First-principles data

| formula | symmetry | case | method | remark | result |
|---|---|---|---|---|---|
| hexagonal intermetallic Ti4Cd3 | P6/mmm | - | PBEsol+DMFT | - | electronic heat capacity coefficient γ 34.636 mJ/(mol K²) |
| IrCo3 | Pm-3m | - | PBEsol+DMFT | - | electronic heat capacity coefficient γ 47.88 mJ/(mol K²) |
| cubic H | Pa-3 | - | r²SCAN+rVV10 | At 298 K the displacement of H is too large for harmonic theory to hold | vibrational entropy (50 K) 0.24 k_B per atom; vibrational entropy (100 K) 1.05 k_B per atom; vibrational entropy (200 K) 2.43 k_B per atom; vibrational entropy (298 K) 3.36 k_B per atom; vibrational entropy (600 K) 5.05 k_B per atom; vibrational entropy (1000 K) 6.33 k_B per atom |
| tetragonal intermetallic Ti2NbIr | P4_2/mmc | - | r2SCAN meta-GGA | - | energy above hull 0.0 meV/atom; cohesive energy 6.33 eV/atom; states at Fermi level 0.72 per eV per atom; unenhanced Sommerfeld coefficient 6.80 mJ/(mol K²); density 9.80 g/cm³; formation energy with spin-orbit coupling -0.604 eV/atom |
| Cu3S2 | R-3m | - | r²SCAN, harmonic, at constant volume | - | harmonic heat capacity at 298 K by r2SCAN 116.5 J/(mol K) |
| monoclinic yttrium palladium silicide (Y3PdSi3) | C2/m | - | r2SCAN meta-GGA | - | energy above hull 0.0 meV/atom; cohesive energy 5.32 eV/atom; states at Fermi level 0.45 per eV per atom; unenhanced Sommerfeld coefficient 7.49 mJ/(mol K²); density 5.30 g/cm³ |
| RhPt4Al5 | P4/mmm | - | PBEsol+DMFT | - | electronic heat capacity coefficient γ 9.94 mJ/(mol K²) |
| ScHfCoIr | F-43m | - | r2SCAN meta-GGA | - | energy above hull 0.0 meV/atom; cohesive energy 6.35 eV/atom; states at Fermi level 0.30 per eV per atom; unenhanced Sommerfeld coefficient 2.80 mJ/(mol K²); density 11.93 g/cm³; formation energy with spin-orbit coupling -0.797 eV/atom |
| monoclinic Pa2N3Cl | C2/m | - | r²SCAN+rVV10 | - | isochoric heat capacity (50 K) 26.4 J/(mol K); isochoric heat capacity (100 K) 60.6 J/(mol K); isochoric heat capacity (200 K) 100.8 J/(mol K); isochoric heat capacity (298 K) 121.2 J/(mol K); isochoric heat capacity (600 K) 141.0 J/(mol K); isochoric heat capacity (1000 K) 146.4 J/(mol K) |
| cubic zirconium ruthenium carbide (ZrRu3C) | Pm-3m | - | r²SCAN, harmonic | - | ratio of the lowest phonon gap's upper edge to its lower (1 if there is no gap) by r2SCAN 1.39; zero-point energy by r2SCAN 48.4 meV per atom; vibrational entropy at 298 K by r2SCAN 129.5 J/(mol K) |
| MnPt7Ge2Bi2 | I4/mmm | - | r2SCAN meta-GGA | - | energy above hull 50 meV/atom; cohesive energy 4.99 eV/atom; states at Fermi level 0.49 per eV per atom; unenhanced Sommerfeld coefficient 13.9 mJ/(mol K²); density 14.07 g/cm³; formation energy with spin-orbit coupling -0.333 eV/atom |
| trigonal yttrium indium nitride (Y9In3N2) | P-3m1 | - | r2SCAN meta-GGA | - | specific heat at 300 K 0.291 J/(g K); electrons part of heat capacity 7 J/(mol K) |
| tetragonal manganese zinc silicide (MnZnSi) | I4/mmm | - | PBEsol+DMFT | - | electronic heat capacity coefficient γ 10.023 mJ/(mol K²) |
| cubic chromium manganese ruthenium germanide (CrMnRuGe) | F-43m | - | r2SCAN meta-GGA | - | energy above hull 0.0 meV/atom; cohesive energy 4.48 eV/atom; states at Fermi level 0.47 per eV per atom; unenhanced Sommerfeld coefficient 4.44 mJ/(mol K²); density 8.63 g/cm³ |
| B2 ScCo(110) surface | - | 8.7 Å film | PBEsol+DMFT | - | electronic heat capacity coefficient γ 7.636 mJ/(mol K²) |
| orthorhombic intermetallic Co5Al | Cmmm | - | PBEsol+DMFT | - | electronic heat capacity coefficient γ 74.04 mJ/(mol K²) |
| hexagonal intermetallic La3Ir2PtSn3 | P-62m | - | r2SCAN meta-GGA | - | energy above hull 40 meV/atom; cohesive energy 5.57 eV/atom; states at Fermi level 0.41 per eV per atom; unenhanced Sommerfeld coefficient 8.64 mJ/(mol K²); density 10.72 g/cm³; formation energy with spin-orbit coupling -0.941 eV/atom |
| monoclinic rubidium neptunium ruthenium oxide (Rb2NpRu3O12) | P2 | - | r2SCAN meta-GGA | - | energy above hull 25 meV/atom; cohesive energy 4.94 eV/atom; states at Fermi level 0.23 per eV per atom; unenhanced Sommerfeld coefficient 9.7 mJ/(mol K²); density 5.50 g/cm³; formation energy with spin-orbit coupling -1.688 eV/atom |
| monoclinic potassium lithium fluoride (K2LiF4) | C2/m | - | r2SCAN meta-GGA | - | energy above hull 64 meV/atom; cohesive energy 3.53 eV/atom; states at Fermi level 0.86 per eV per atom; unenhanced Sommerfeld coefficient 14.14 mJ/(mol K²); density 2.66 g/cm³ |
| monoclinic SrLaMgTaO6 | Pc | - | r2SCAN meta-GGA | - | vibrational entropy (50 K) 16 J/(mol K); vibrational entropy (100 K) 58 J/(mol K); vibrational entropy (200 K) 144 J/(mol K); vibrational entropy (298 K) 217 J/(mol K); vibrational entropy (600 K) 370 J/(mol K); vibrational entropy (1000 K) 492 J/(mol K) |
| monoclinic intermetallic CoRu5Sn6 | C2/m | - | PBEsol+DMFT | - | electronic heat capacity coefficient γ 73.44 mJ/(mol K²) |
| orthorhombic intermetallic ZrFeNi | Imma | - | r2SCAN meta-GGA | - | energy above hull 79 meV/atom; cohesive energy 5.25 eV/atom; states at Fermi level 0.91 per eV per atom; unenhanced Sommerfeld coefficient 6.42 mJ/(mol K²); density 7.93 g/cm³ |
| orthorhombic intermetallic Sr2IrRhIn4 | Amm2 | - | PBEsol+DMFT | - | electronic heat capacity coefficient γ 10.520 mJ/(mol K²) |
| tetragonal intermetallic TiMoCo4Ag2 | P-4m2 | - | PBEsol+DMFT | - | electronic heat capacity coefficient γ 9.480 mJ/(mol K²) |